Computed values

rev-vdW-DF2 gives ScGe₂SbTe₅ [P3m1, No. 156] ((0001) plane strained biaxially by +1.5%, remaining dimensions unchanged) a directional harmonic mean hole mass ⟨1/m_h*⟩⁻¹ of 0.175 m_e, an energy relative to the unstrained structure of 3.908 meV atom⁻¹ and an average in-plane stress (tensile positive) of 1.432 GPa.
mBJ gives Zn₃V₂O₈ [Cmce, No. 64] a directional harmonic mean hole mass ⟨1/m_h*⟩⁻¹ of 2.086 m_e.